crystal	symmetry	case	method	intrinsic resistivity at 300 K [micro-ohm cm]	measured
platinum digermanide	Pnnm	-	r²SCAN	28.0	resistivity = 28.2 μΩ cm
Nb₇BaO₉	P4/mmm	-	r²SCAN	36.0	-
SnPdY	P6̄2m	-	r²SCAN	29.0	-
SnNi₂Pr₂	Immm	-	r²SCAN	57.0	-
HfYB₄	P6/mmm	superlattice with a 2 + 2 repeat	GGA-PBEsol	13.0	-
Mg2Pt	C2/c	-	r²SCAN	9.6	-
Ca₂SiAl	Cmcm	-	r²SCAN	38.0	-
Mg3AuAl3Si2	P-62m	-	GGA-PBEsol	18.5	-
Au₂Sr	Imma	-	PBEsol with spin–orbit coupling	14.0	-
NbW3	P42/mmc	-	GGA-PBEsol	27.9	-
GaZnEr	P6₃mc	-	r²SCAN	17.0	-
Sc₃Ge₂	P4/mbm	-	r²SCAN	65.0	-
La7Ni3	P63mc	-	r²SCAN	380.0	-
Ir₂RhMg	Imm2	-	PBEsol with spin–orbit coupling	12.0	-
Al₄CuTi	P4/mmm	-	GGA-PBEsol	20.9	-
InTi₂C MAX phase	-	ε_biax = +3.6% in the (101̄0) plane, all other strains zero	r²SCAN	15.3	unstrained InTi2C (P63/mmc): resistivity = 20 μΩ cm (300 K)